Simulation summary

Task: estimate the PBEsol with the coupling to phonons result for tetragonal YCo₂BeSi in P4/mmm, #123.
Answer: linear specific heat coefficient 8.60 mJ/(mol K²)

Q: What does a learned potential, on a structure that the potential relaxed and DFT didn't give for rhombohedral KCuSc₂Te₄ in R3m, #160?
A: The equilibrium volume V_0 from ML force field relaxation only (no DFT relaxation) is 28.63 Å3/atom, the formation energy from a machine-learning potential on its own relaxed structure without DFT relaxation is -1.179 eV/atom and the machine-learned force field energy above the hull of competing phases (MLFF-optimised geometry, not optimised by DFT) is 10 meV per atom.

Q: What does r²SCAN+D3(BJ) give for a sheet of Sb4SSe2Te3 in Cm (3 layers)?
A: The cleaving energy is 0.3 J/m^2.

Task: estimate the DFT (PBE) result for monoclinic Mn₂PI in Cm, #8 (-1% uniaxial strain along [100]).
Answer: a 6.618 angstrom, unit cell dimension b 3.839 angstrom, lattice parameter c 6.739 angstrom, ρ 5.477 g cm⁻³, mean nearest-neighbor separation 2.529 angstrom and smallest first-neighbour distance of iodine 2.899 angstrom

Task: estimate the PBEsol with the coupling to phonons result for orthorhombic Na₂PtH₃ in Immm, #71.
Answer: linear specific heat coefficient 1.80 mJ/(mol K²)

Q: What does r²SCANh give for tetragonal KNaLaTaO₅ in P4/nmm, #129?
A: The calculated direct band gap is 5.00 eV, the calculated band gap with SOC is 4.93 eV, the ρ is 5.53 g cm⁻³ and the formation energy ΔE_cp relative to the most competing phases is -22 meV per atom.

Task: estimate the MACE-MPA-0 (machine-learned potential) result for rhombohedral germanium carbide (GeC) in R3̄m, #166 (+2.4% biaxial strain in the (0001) plane, other dimensions held).
Answer: energy difference ΔE with respect to the unstrained lattice 18.12 meV per atom and mean in-plane stress (negative in compression) 8.898 GPa

Q: What does r²SCAN+rVV10 give for monoclinic La₃SnS₃ in C2, #5?
A: The total magnetic moment per atom is 0.0 μB/atom.

Task: estimate the r2SCAN meta-GGA result for cubic CuIr₃ in Pm3̄m, #221.
Answer: V/N 14 Å3/atom

Task: estimate the r²SCAN+rVV10 result for monoclinic Sr(OH)₂·2H₂O in Cm, #8.
Answer: calculated direct band gap 5.15 eV

Q: What does PET-OMAD, quasi-harmonic to first order (on a structure that the potential relaxed and DFT didn't) give for hexagonal HfTi₂O₃ in P6̄2m, #189?
A: The MLIP-predicted CLTE at room temperature, averaged over the three axes is 7.1 10⁻⁶/K, the MLIP-predicted mean CLTE, 300 K to 1000 K is 8.7 10⁻⁶/K, the thermodynamic Grüneisen parameter at room temperature computed with a machine-learned interatomic potential is 1.43, the MLIP-predicted coefficient of thermal expansion α_a at room temperature is 4.0 10⁻⁶/K, the b-axis CTE at room temperature (ML potential) is 4.0 10⁻⁶/K and the MLIP-predicted c-axis CTE at room temperature is 13.4 10⁻⁶/K.

Task: estimate the DFT (PBEsol) result for ScInAl2N4 in R3m.
Answer: lowest zone-centre optic mode frequency (negative when imaginary) 122.5 cm-1, direction-averaged optical dielectric constant 7.530, orientation-averaged phonon thermal conductivity at room temperature 8.911 W m⁻¹ K⁻¹, lattice thermal conductivity perpendicular to the c axis at room temperature 10.53 W m⁻¹ K⁻¹, orientation-averaged phonon thermal conductivity at room temperature for isotopically pure material 8.917 W m⁻¹ K⁻¹ and directionally averaged long-wavelength refractive index 2.744